DFT results

Zn6GaBi in R-3m by PET-OMat-S (machine-learned potential) -> unit cell volume (hexagonal axes, Z = 3) 453.7 Å³
Cd4SeTe3 in Cc by bond-order (force field) -> conventional cell volume 1034 Å³, number of formula units Z 4
AlY2La3O9 in P3m1 by MACE-MPA-0+D3(BJ) (machine-learned potential) -> volume of the unit cell (Z = 1) 211.6 Å³
Mn6V5Ge in Cmmm by r2SCAN meta-GGA -> volume of the unit cell (24 atoms) 323.5 Å³
Ni4Hf3Ge2Si2 in Immm by r2SCAN meta-GGA -> cell volume 314.4 Å³, number of formula units Z 2
Bi2Ag2Rb3Cs in Pm by r2SCAN+rVV10 -> cell volume 316.2 Å³, number of formula units Z 1
Zn6AgCa2 in Fm-3m by r2SCAN meta-GGA -> cell volume 704.9 Å³, number of formula units Z 4, volume per atom 19.58 Å³
B1 indium nitride by DFT-LDA -> unit cell volume 97.36 Å³, number of formula units Z 4
rock-salt lanthanum antimonide by vdW-DF3-opt2 -> unit cell volume 274.1 Å³, number of atoms in the cell 8
Ag2HgBr4 in Fd-3m by r2SCAN+rVV10 -> cell volume (Z = 8) 1583 Å³, volume per atom 28.27 Å³
TbPo in Fm-3m by r2SCAN+rVV10 -> cell volume (Z = 4) 250.5 Å³, volume per atom 31.31 Å³
Ga2CuLiS4 in Ama2 by DFT (PBEsol) -> volume of the unit cell 601.0 Å³, number of atoms in the cell 32
PaHTeSe in R3m by r2SCAN+rVV10 -> conventional cell volume (hexagonal axes, Z = 3) 281.8 Å³
LiTcP in P4/nmm by r2SCAN meta-GGA -> unit-cell volume (Z = 2) 91.68 Å³
Ag2CaSrAs2 in P-3m1 by HSEsol -> volume of the conventional unit cell 137.4 Å³, number of formula units Z 1
Ni2La3Ge2 in Immm by r2SCAN meta-GGA -> unit cell volume 331.4 Å³, number of formula units Z 2
NiHf8 in I4/mmm by MACE-MPA-0 (machine-learned potential) -> volume of the unit cell 378.7 Å³, number of formula units Z 2
1T-hafnium diselenide by r2SCAN+rVV10 -> cell volume (Z = 1) 75.57 Å³, volume per atom 25.19 Å³
CsNaMgC2O6 in R-3 by HSE06+D3 -> unit cell volume (hexagonal axes) 853.4 Å³, number of atoms in the cell 66, volume per atom 12.93 Å³
NiCu6Y2Ba4O15 in Amm2 by r2SCAN meta-GGA -> cell volume 744.2 Å³, number of atoms in the cell 56
CdZnRh8Mg6 in Cmmm by r2SCAN meta-GGA -> cell volume V (32 atoms) 472.6 Å³, volume per atom 14.77 Å³
AlZnHf4O2 in P-6m2 by DFT (PBEsol) (remark: doubtful: it relaxed to a cell whose proportions differ from the given one's by over 8%) -> unit cell volume (8 atoms) 121.7 Å³
Ga2In6Te3Se5 in Pm by MACE-MPA-0+D3(BJ) (machine-learned potential) -> unit cell volume 487.8 Å³, number of formula units Z 1
A15 IrTi3 by DFT (PBE) -> unit cell volume 125.9 Å³, number of atoms in the cell 8
Th2AuSi3 in Imm2 by r2SCAN+rVV10 -> unit cell volume 254.0 Å³, number of atoms in the cell 12
Al2CuNiCo in P3m1 by LAK -> unit cell volume (5 atoms) 67.20 Å³
BiPd2Dy5 in I4/mcm by DFT (PBE) -> unit cell volume (32 atoms) 842.2 Å³
GaAl3Sb3As in R3m by revPBE -> conventional cell volume (hexagonal axes) 694.2 Å³, number of atoms in the cell 24
Ga3LiAs2Te2 in P-4m2 by DFT (PBEsol) -> unit cell volume 205.0 Å³, number of atoms in the cell 8
C2H12Ga2N2 in P21/c by PET-MAD-S 1.6+D3(BJ) (machine-learned potential) -> unit cell volume 341.6 Å³, number of formula units Z 2
Rh4LaMg in F-43m by r2SCAN meta-GGA -> cell volume 421.4 Å³, number of atoms in the cell 24
Y3Tl3S3TeSe2 in Cm by rev-vdW-DF2 -> conventional cell volume 681.4 Å³, number of formula units Z 2